crystal & symmetry & functional & result \\
\hline
silicon & P2221 & r²SCAN shifted to the HSE06 gap & calculated onset energy in excess of the band gap Eg 0.52 eV; direct-transition absorption onset at α = 10 × 10⁴ cm⁻¹ 2.64 eV; linear absorption coefficient (direct transitions, 589 nm) 4.1 per μm; photovoltaic efficiency limit of a 0.5 μm film from direct optical transitions 16.4 % \\
strontium protactinium neptunium oxide Sr2PaNpO8 & P2/m & r²SCAN shifted to the HSE06 gap & calculated onset energy in excess of the band gap Eg 0.04 eV; direct-transition absorption onset at α = 10 × 10⁴ cm⁻¹ 3.13 eV; linear absorption coefficient (direct transitions, 589 nm) 0.00 per μm; photovoltaic efficiency limit of a 0.5 μm film from direct optical transitions 10.2 % \\
Ba3Cu2HgO6 & P4/mmm & r²SCAN shifted to the HSE06 gap & calculated onset energy in excess of the band gap Eg 0.94 eV; direct-transition absorption onset at α = 10 × 10⁴ cm⁻¹ 2.73 eV; linear absorption coefficient (direct transitions, 589 nm) 0.00 per μm; photovoltaic efficiency limit of a 0.5 μm film from direct optical transitions 5.2 % \\
rubidium lithium plutonium sulfide RbLiPuS3 & P21/m & r²SCAN+rVV10 shifted to the HSE06 gap & calculated onset energy in excess of the band gap Eg 0.09 eV; direct-transition absorption onset at α = 10 × 10⁴ cm⁻¹ 2.63 eV; linear absorption coefficient (direct transitions, 589 nm) 7.4 per μm; photovoltaic efficiency limit of a 0.5 μm film from direct optical transitions 24.9 % \\
potassium copper arsenide K2CuAs & Cmcm & r²SCAN+rVV10 shifted to the HSE06 gap & calculated onset energy in excess of the band gap Eg 0.40 eV; direct-transition absorption onset at α = 10 × 10⁴ cm⁻¹ 2.59 eV; linear absorption coefficient (direct transitions, 589 nm) 0.39 per μm; photovoltaic efficiency limit of a 0.5 μm film from direct optical transitions 15.6 % \\
Ni6OF11 & Amm2 & r²SCAN+U shifted to the HSE06 gap & calculated onset energy in excess of the band gap Eg 0.80 eV; direct-transition absorption onset at α = 10 × 10⁴ cm⁻¹ 3.75 eV; linear absorption coefficient (direct transitions, 589 nm) 0.00 per μm; photovoltaic efficiency limit of a 0.5 μm film from direct optical transitions 1.8 % \\
AgHgSI & P212121 & r²SCAN+rVV10 shifted to the HSE06 gap & calculated onset energy in excess of the band gap Eg 0.14 eV; direct-transition absorption onset at α = 10 × 10⁴ cm⁻¹ 3.49 eV; linear absorption coefficient (direct transitions, 589 nm) 0.00 per μm; photovoltaic efficiency limit of a 0.5 μm film from direct optical transitions 10.6 % \\
ZnInGaTeSe3 & P1 & r²SCAN+rVV10 shifted to the HSE06 gap & calculated onset energy in excess of the band gap Eg 0.15 eV; direct-transition absorption onset at α = 10 × 10⁴ cm⁻¹ 2.95 eV; linear absorption coefficient (direct transitions, 589 nm) 0.83 per μm; photovoltaic efficiency limit of a 0.5 μm film from direct optical transitions 19.3 % \\
Hg3AsSe4Br & P63mc & r²SCAN+rVV10 shifted to the HSE06 gap & calculated onset energy in excess of the band gap Eg 0.28 eV; direct-transition absorption onset at α = 10 × 10⁴ cm⁻¹ 2.56 eV; linear absorption coefficient (direct transitions, 589 nm) 0.00 per μm; photovoltaic efficiency limit of a 0.5 μm film from direct optical transitions 15.7 % \\
Ba2PI & R-3m & r²SCAN+rVV10 shifted to the HSE06 gap & calculated onset energy in excess of the band gap Eg 0.02 eV; direct-transition absorption onset at α = 10 × 10⁴ cm⁻¹ 2.56 eV; linear absorption coefficient (direct transitions, 589 nm) 4.7 per μm; photovoltaic efficiency limit of a 0.5 μm film from direct optical transitions 23.9 % \\
Rb3NbF6 & P-1 & r²SCAN shifted to the HSE06 gap & calculated onset energy in excess of the band gap Eg 2.29 eV; direct-transition absorption onset at α = 10 × 10⁴ cm⁻¹ 8.48 eV; linear absorption coefficient (direct transitions, 589 nm) 0.00 per μm; photovoltaic efficiency limit of a 0.5 μm film from direct optical transitions 1.4 % \\
Cu2ZrSe2S & C2/m & r²SCAN shifted to the HSE06 gap & calculated onset energy in excess of the band gap Eg 0.34 eV; direct-transition absorption onset at α = 10 × 10⁴ cm⁻¹ 2.06 eV; linear absorption coefficient (direct transitions, 589 nm) 11 per μm; photovoltaic efficiency limit of a 0.5 μm film from direct optical transitions 22.8 % \\
lead(II) sulfide & P63/m & r²SCAN+rVV10 shifted to the HSE06 gap & calculated onset energy in excess of the band gap Eg 0.31 eV; direct-transition absorption onset at α = 10 × 10⁴ cm⁻¹ 2.35 eV; linear absorption coefficient (direct transitions, 589 nm) 0.00 per μm; photovoltaic efficiency limit of a 0.5 μm film from direct optical transitions 14.3 % \\
PdH6C4O4 & P21/m & r²SCAN+rVV10 shifted to the HSE06 gap & calculated onset energy in excess of the band gap Eg 2.15 eV; direct-transition absorption onset at α = 10 × 10⁴ cm⁻¹ 5.63 eV; linear absorption coefficient (direct transitions, 589 nm) 0.00 per μm; photovoltaic efficiency limit of a 0.5 μm film from direct optical transitions 0.1 % \\
magnesium chromium titanium oxide Mg30CrTiO32 & P4/mmm & r²SCAN+U shifted to the HSE06 gap & calculated onset energy in excess of the band gap Eg 1.47 eV; direct-transition absorption onset at α = 10 × 10⁴ cm⁻¹ 6.41 eV; linear absorption coefficient (direct transitions, 589 nm) 0.018 per μm; photovoltaic efficiency limit of a 0.5 μm film from direct optical transitions 0.9 % \\
cesium manganese oxide CsMn3O6 & C2 & r²SCAN+U shifted to the HSE06 gap & calculated onset energy in excess of the band gap Eg 0.14 eV; linear absorption coefficient (direct transitions, 589 nm) 0.00 per μm; photovoltaic efficiency limit of a 0.5 μm film from direct optical transitions 4.3 % \\
Pb2AcUS6 & R3 & r²SCAN+rVV10 shifted to the HSE06 gap & calculated onset energy in excess of the band gap Eg 0.05 eV; direct-transition absorption onset at α = 10 × 10⁴ cm⁻¹ 2.59 eV; linear absorption coefficient (direct transitions, 589 nm) 0.00 per μm; photovoltaic efficiency limit of a 0.5 μm film from direct optical transitions 15.1 % \\
yttrium copper selenide YCuSe2 & P-421m & r²SCAN shifted to the HSE06 gap & calculated onset energy in excess of the band gap Eg 0.21 eV; direct-transition absorption onset at α = 10 × 10⁴ cm⁻¹ 2.84 eV; linear absorption coefficient (direct transitions, 589 nm) 0.00 per μm; photovoltaic efficiency limit of a 0.5 μm film from direct optical transitions 15.6 % \\
C4H20I8N2O4Sb2 & P21/c & r²SCAN+rVV10 shifted to the HSE06 gap & calculated onset energy in excess of the band gap Eg 0.04 eV; direct-transition absorption onset at α = 10 × 10⁴ cm⁻¹ 2.83 eV; linear absorption coefficient (direct transitions, 589 nm) 0.00 per μm; photovoltaic efficiency limit of a 0.5 μm film from direct optical transitions 9.7 % \\
lithium yttrium zirconium selenide Li3Y3ZrSe8 & R-3m & r²SCAN shifted to the HSE06 gap & calculated onset energy in excess of the band gap Eg 0.26 eV; direct-transition absorption onset at α = 10 × 10⁴ cm⁻¹ 2.94 eV; linear absorption coefficient (direct transitions, 589 nm) 0.19 per μm; photovoltaic efficiency limit of a 0.5 μm film from direct optical transitions 15.7 % \\
sodium scandium neptunium selenide Na3Sc2NpSe6 & C2/m & r²SCAN shifted to the HSE06 gap & calculated onset energy in excess of the band gap Eg 0.11 eV; direct-transition absorption onset at α = 10 × 10⁴ cm⁻¹ 2.17 eV; linear absorption coefficient (direct transitions, 589 nm) 6.5 per μm; photovoltaic efficiency limit of a 0.5 μm film from direct optical transitions 23.8 % \\
KTl(SH)2 & I4/m & r²SCAN shifted to the HSE06 gap & calculated onset energy in excess of the band gap Eg 0.23 eV; direct-transition absorption onset at α = 10 × 10⁴ cm⁻¹ 3.72 eV; linear absorption coefficient (direct transitions, 589 nm) 0.00 per μm; photovoltaic efficiency limit of a 0.5 μm film from direct optical transitions 4.9 % \\
Ca3PbPo4 & Pmmm & r²SCAN+rVV10 shifted to the HSE06 gap & calculated onset energy in excess of the band gap Eg 0.00 eV; direct-transition absorption onset at α = 10 × 10⁴ cm⁻¹ 1.82 eV; photovoltaic efficiency limit of a 0.5 μm film from direct optical transitions 29.1 % \\
Fr2MnCl5 & I4mm & r²SCAN+U+rVV10 shifted to the HSE06 gap & calculated onset energy in excess of the band gap Eg 0.30 eV; direct-transition absorption onset at α = 10 × 10⁴ cm⁻¹ 2.35 eV; linear absorption coefficient (direct transitions, 589 nm) 0.00 per μm; photovoltaic efficiency limit of a 0.5 μm film from direct optical transitions 12.2 % \\
Cu3TaSe3S & R3m & r²SCAN shifted to the HSE06 gap & calculated onset energy in excess of the band gap Eg 0.61 eV; direct-transition absorption onset at α = 10 × 10⁴ cm⁻¹ 3.29 eV; linear absorption coefficient (direct transitions, 589 nm) 0.00 per μm; photovoltaic efficiency limit of a 0.5 μm film from direct optical transitions 2.6 % \\
CsAsS & C2/m & r²SCAN+rVV10 shifted to the HSE06 gap & calculated onset energy in excess of the band gap Eg 0.05 eV; direct-transition absorption onset at α = 10 × 10⁴ cm⁻¹ 1.25 eV; linear absorption coefficient (direct transitions, 589 nm) 3.2 per μm; photovoltaic efficiency limit of a 0.5 μm film from direct optical transitions 30.8 % \\
Ag2GeTe2S & Cmc21 & r²SCAN+rVV10 shifted to the HSE06 gap & calculated onset energy in excess of the band gap Eg 0.33 eV; direct-transition absorption onset at α = 10 × 10⁴ cm⁻¹ 1.38 eV; linear absorption coefficient (direct transitions, 589 nm) 20 per μm; photovoltaic efficiency limit of a 0.5 μm film from direct optical transitions 18.1 % \\
Cs-Cu-Bi compound Cs5CuBi2 & R-3m & r²SCAN+rVV10 shifted to the HSE06 gap & calculated onset energy in excess of the band gap Eg 0.59 eV; direct-transition absorption onset at α = 10 × 10⁴ cm⁻¹ 1.93 eV; linear absorption coefficient (direct transitions, 589 nm) 16 per μm; photovoltaic efficiency limit of a 0.5 μm film from direct optical transitions 16.9 % \\
LaHPo & P-6m2 & r²SCAN shifted to the HSE06 gap & calculated onset energy in excess of the band gap Eg 0.30 eV; direct-transition absorption onset at α = 10 × 10⁴ cm⁻¹ 2.86 eV; linear absorption coefficient (direct transitions, 589 nm) 0.00 per μm; photovoltaic efficiency limit of a 0.5 μm film from direct optical transitions 10.0 % \\
Pb(SeH)I & P63mc & r²SCAN shifted to the HSE06 gap+SOC & calculated onset energy in excess of the band gap Eg 0.78 eV; direct-transition absorption onset at α = 10 × 10⁴ cm⁻¹ 2.74 eV; linear absorption coefficient (direct transitions, 589 nm) 0.00 per μm; photovoltaic efficiency limit of a 0.5 μm film from direct optical transitions 7.4 % \\
CdPoI & C2/m & r²SCAN+rVV10 shifted to the HSE06 gap & calculated onset energy in excess of the band gap Eg 0.30 eV; direct-transition absorption onset at α = 10 × 10⁴ cm⁻¹ 2.62 eV; linear absorption coefficient (direct transitions, 589 nm) 1.0 per μm; photovoltaic efficiency limit of a 0.5 μm film from direct optical transitions 21.6 % \\
hafnium diselenide & R-3m & r²SCAN+rVV10 shifted to the HSE06 gap & calculated onset energy in excess of the band gap Eg 1.20 eV; direct-transition absorption onset at α = 10 × 10⁴ cm⁻¹ 2.38 eV; linear absorption coefficient (direct transitions, 589 nm) 0.00 per μm; photovoltaic efficiency limit of a 0.5 μm film from direct optical transitions 6.5 % \\